r²SCAN predicts that YCo<sub>2</sub>Zn<sub>3</sub> in Imma has a formation energy of -0.19 eV per atom.
r²SCAN+U gives CaMg<sub>14</sub>FeO<sub>16</sub> in P4/mmm an electron mass (along c) of 29 m_e.
r²SCAN with HSE06 band edges predicts that Fe<sub>Mg</sub> in β-MgMoO<sub>4</sub> in C2/m (4i, frac. coords. 0.2 0 0.36, growth conditions minimizing the defect's E<sub>form</sub>) has a formation energy with Fermi level at valence band top (charge +2) of -2.89 eV, a formation energy with Fermi level at valence band top (charge +1) of -2.55 eV and a formation energy with Fermi level at valence band top (charge -1) of 5.17 eV.
r²SCAN gives SrPdAl in Pbcm an elastic constant (C11) of 74.2 GPa, an elastic constant (C12) of 47.9 GPa, an elastic constant (C13) of 23.6 GPa, an elastic constant (C22) of 96.5 GPa, an elastic constant (C23) of 59.8 GPa and an elastic constant (C33) of 93.7 GPa.
r²SCAN+U predicts that Ta3W(PO4)6 in R3 has an energy above hull of 0.0 meV/atom and a density of 4.43 g/cm³.
r²SCAN gives ordered Mg<sub>0.125</sub>Zn<sub>0.875</sub>O(21-30) in P3m1 a surface energy of 1.22 J/m².
TASK gives BaPbSO<sub>6</sub> in P312 (remark: doubtful) a hole mass (harmonic mean over directions) of 4.850 m_e.
r²SCAN predicts that CaUSi<sub>4</sub> in Pmma (superlattice with 2/2 periodicity) (remark: not the ground state; doubtful: it relaxed to a cell whose proportions differ from the given one's by over 8%) has a volume of 19.7 Å³ per atom.
r²SCAN gives CuAsO<sub>2</sub> in C2 (remark: signs depend on the cell's orientation) a second-harmonic coefficient (d16) of -4.93 pm/V, a second-harmonic coefficient (d14) of 2.08 pm/V, a second-harmonic coefficient (d23) of -1.19 pm/V and a second-harmonic coefficient (d22) of -0.39 pm/V.
r²SCAN predicts that GdCuOTe in P4/nmm has an energy above hull of 33 meV/atom, a cohesive energy of 5.24 eV/atom, a density of 7.98 g/cm³ and a formation energy with spin-orbit coupling of -1.981 eV/atom.
r²SCAN predicts that RbLuBeS<sub>3</sub> in Cmcm has a formation energy of -1.79 eV per atom.
r²SCAN+SOC gives Pt3Au2 in P-3m1 a density of states within about 0.2 eV of the Fermi level of 0.871 states/eV per atom.
r²SCAN+rVV10 with HSE06 band edges gives Cu<sub>2</sub>HgSiSe<sub>4</sub>(010) covered by hexagonal CdS(10-10) a valence offset (film less substrate) of -0.708 eV and a conduction offset (film less substrate) of 0.443 eV.
r²SCAN predicts that LaNiAuSn<sub>2</sub> in P4/nmm has a computed band gap with spin-orbit coupling of 0.00 eV.
r²SCAN predicts that In<sub>5</sub>Ga<sub>4</sub>Sn in Cm has a states at Fermi level with spin-orbit coupling of 0.39 per eV per atom.
r²SCAN+rVV10 predicts that C<sub>10</sub>H<sub>12</sub>Cl<sub>2</sub>CuN<sub>4</sub>O<sub>2</sub> in P-1 has a computed band gap of 1.25 eV.
linear response in r²SCAN gives Sc4P3Se in Cmmm an electron-phonon coupling λ of 0.18.
r²SCAN predicts that Bi<sub>2</sub>GeO<sub>5</sub>(110) in Cmc2<sub>1</sub> (terminated by O over Bi and Ge) has a surface energy of 0.93 J/m².
HSE predicts that Pt2Bi2Te in P21/m has a computed band gap of 0.00 eV.
r²SCAN gives BaRh<sub>2</sub>Si in Pmmn an interband ε2 (3 eV) of 12 and an interband ε2 (5 eV) of 5.6.
r²SCAN predicts that Ba5Pt2Ge in I4/mcm has a magnetisation of 0.019 T and a spin polarisation at Fermi level of -13 %.
r²SCAN gives Sc<sub>3</sub>IrGa<sub>3</sub>Ge<sub>2</sub>(10-10) in P-62m (terminated by Sc over Ge) a surface energy of 1.18 J/m².
HSE gives BiLi2RbCl6 in R-3 a computed least direct gap of 4.81 eV, a computed band gap with spin-orbit coupling of 3.87 eV and a computed least direct gap with spin-orbit coupling of 3.89 eV.
r²SCAN+rVV10 with HSE06 band edges gives W(110) on CaWO4(112) (scheelite structure) (remark: the interface didn't stay intact) an electron barrier of 1.41 eV.